[r²SCAN] Li2CrN2 (P42/nmc) (remark: the magnetic order is undecided): net moment = 0.40 μB per atom
[r²SCAN] Mg3MoN4 (I-42m): net moment = 0.00 μB per atom